When orthorhombic scandium zirconium nitride (Sc$_3$Zr$_2$N$_5$) (Immm, No. 71) is calculated with r²SCAN, the magnetic moment is 0.00 μB per formula unit.
When CsEuTaS4 (P21/m) is calculated with r2SCAN+rVV10, the magnetic moment is 7.0 μB/formula unit.
When cubic iridium beryllium silicide (Ir$_2$BeSi) (Fm-3m, No. 225) is calculated with GGA-PBE, the net moment per formula unit is 0.00 μB.
When orthorhombic Sc$_4$Sb$_3$Te (Cmmm, No. 65) is calculated with r2SCAN+rVV10, the net moment per formula unit is 0.00 μB.
When Pt2In3 (P-3m1) is calculated with vdW-DF-cx, the total magnetic moment is 0.00 μB per formula unit.
We ran rev-vdW-DF2 on trigonal MgHfSb$_2$F$_{12}$ (P3, No. 143) and found that its net moment per formula unit is 0.00 μB.
We ran r²SCAN on monoclinic intermetallic Sr$_3$CaHg (Cm, No. 8) (remark: the magnetic order is undecided) and found that its total magnetic moment per formula unit is 0.4 μB.
When FeB-type MnB (Pnma, No. 62) is calculated with DFT-LDA, the magnetic moment is 1.93 μB/formula unit.